r2SCAN gives GeIn$_{7}$O$_{12}$ (R$\bar{3}$, #148) a unit-cell volume (hexagonal axes) of 769.8 Å³ and a number of atoms in the cell of 60. r²SCAN+rVV10 gives BiLiYb (P6$_{3}$mc, #186) a unit-cell volume (24 atoms) of 589.7 Å³ and a volume per atom of 24.57 Å³. r2SCAN predicts that La$_{2}$O$_{6}$SrZr (R3, #146) has a unit-cell volume (hexagonal axes, Z = 3) of 480.7 Å³ and a volume per atom of 16.02 Å³. r2SCAN gives Zr5BiAs2 (I4/mcm) a unit-cell volume of 666.2 Å³ and a number of atoms in the cell of 32. PBE predicts that ordered Sr$_{0.5}$Ca$_{0.5}$ZrO$_{3}$ (Imm2, #44) has a unit-cell volume (20 atoms) of 275.0 Å³. r2SCAN predicts that Ni$_{3}$Sr (R$\bar{3}$m, #166) has a unit-cell volume (hexagonal axes) of 216.4 Å³, a number of atoms in the cell of 12 and a volume per atom of 18.03 Å³. SG4 gives Ti12Zn3Sn (Im-3m) a unit-cell volume (32 atoms) of 513.1 Å³. r²SCAN+U+rVV10 gives Cl$_{6}$CsKMn$_{2}$ (C2/c, #15) a unit-cell volume of 1275 Å³ and a number of formula units Z of 4. PET-OMat-S (machine-learned potential) predicts that Ga$_{3}$N$_{2}$P (P3m1, #156) has a unit-cell volume of 86.88 Å³, a number of formula units Z of 1 and a volume per atom of 14.48 Å³. PET-OMat-S+D3(BJ) (machine-learned potential) gives BiRbSTe (R3m, #160) a unit-cell volume (hexagonal axes) of 394.0 Å³ and a number of formula units Z of 3. r²SCAN+SOC gives NbSi$_{2}$Ti (Amm2, #38) a unit-cell volume of 120.2 Å³, a number of formula units Z of 2 and a volume per atom of 15.03 Å³. r2SCAN gives CMoSr (P4/nmm, #129) a unit-cell volume (Z = 2) of 156.8 Å³ and a volume per atom of 26.14 Å³. r2SCAN predicts that B$_{3}$In$_{2}$P$_{2}$Sb$_{3}$ (Imm2, #44) has a unit-cell volume of 439.2 Å³, a number of formula units Z of 2 and a volume per atom of 21.96 Å³. PET-OMat-S+D3(BJ) (machine-learned potential) gives Bi$_{2}$Se$_{3}$ (C2/m, #12) a unit-cell volume of 283.5 Å³ and a number of atoms in the cell of 10. LDA gives CsF$_{6}$LiZr (P312, #149) a unit-cell volume of 153.6 Å³ and a number of atoms in the cell of 9. PBE predicts that lonsdaleite (C) (P6$_{3}$/mmc, #194) has a unit-cell volume of 22.84 Å³ and a number of atoms in the cell of 4.